BrINa2 in P4/mmm by PBEsol → unit-cell volume (4 atoms) 118.1 Å³
BaCu2P4 in Fddd by r2SCAN+rVV10 → volume of the unit cell (56 atoms) 1148 Å³
La2Pt5Si2 in P4/mmm by PBEsol → conventional cell volume (9 atoms) 163.2 Å³
NbW2Mo8 in C2/m by HSE03 → unit cell volume (22 atoms) 345.1 Å³
SnSi3Ge4 in Amm2 by PBE → cell volume V 380.9 Å³, number of formula units Z 2
Ga2Hf6Ni in P-62m by PET-OMat-S (machine-learned potential) → cell volume 174.2 Å³, number of atoms in the cell 9
Cs2F5Tl in C2/m by r²SCAN → unit-cell volume (32 atoms) 668.5 Å³, volume per atom 20.89 Å³
Al3In2N8Y3 in P2/m by PBEsol → cell volume 192.8 Å³, number of formula units Z 1
IrPTh in P3m1 by r²SCAN → unit cell volume 59.82 Å³, number of atoms in the cell 3
Al8NSb7 in F-43m by r²SCAN → volume of the unit cell 1681 Å³, number of formula units Z 4, volume per atom 26.26 Å³
Ti5Si3 in P63/mcm by r²SCAN → unit cell volume 245.3 Å³, number of formula units Z 2
RhBi in P4/nmm by r²SCAN → cell volume V (4 atoms) 105.8 Å³
Ba2OP2Sr2 in I4/mmm by PBEsol → unit cell volume 386.2 Å³, number of formula units Z 2, volume per atom 27.59 Å³
GaGeNaSe4 in I-4 by MACE-MPA-0 (machine-learned potential) → volume of the unit cell (14 atoms) 385.8 Å³
AuCa2Sr in P4mm by r²SCAN → unit cell volume (Z = 1) 140.2 Å³
Ba2CrMn3P4 in P42/mcm by r²SCAN → unit cell volume (20 atoms) 421.2 Å³
CuNaSe in P4/nmm by PBEsol → cell volume V 110.8 Å³, number of formula units Z 2, volume per atom 18.46 Å³
Hf2PtSe4Te2 in Cm by HSE06+D3 → volume of the unit cell (Z = 2) 462.8 Å³, volume per atom 25.71 Å³
Mg2S3Sc in P63/mmc by r2SCAN+rVV10 → unit-cell volume 422.6 Å³, number of formula units Z 4
SeTeZn2 in R3m by AM05 → unit cell volume (hexagonal axes) 313.4 Å³, number of atoms in the cell 12, volume per atom 26.11 Å³
Cu4MgSc in F-43m by SevenNet-l3i5 (machine-learned potential) → unit cell volume 352.5 Å³, number of atoms in the cell 24
AlBNSb in P-6m2 by vdW-DF-cx → volume of the unit cell (4 atoms) 66.03 Å³
Nb2Rh3Ta in P4/mmm by r²SCAN → unit-cell volume 93.76 Å³, number of atoms in the cell 6, volume per atom 15.63 Å³
CoMg in Fd-3m by r²SCAN → unit cell volume 1461 Å³, number of formula units Z 48